Computed values

Compound & Space group & Functional & Result \\
\hline
tetragonal Ca2Ir2GaSi & P4mm & HSE12 & volume of the conventional unit cell (6 atoms) 122.5 Å³; volume per atom 20.41 Å³ \\
monoclinic Ca2YAgSe4 & P2/m & SevenNet-l3i5 (machine-learned potential) & volume of the conventional unit cell (8 atoms) 203.7 Å³; volume per atom 25.46 Å³ \\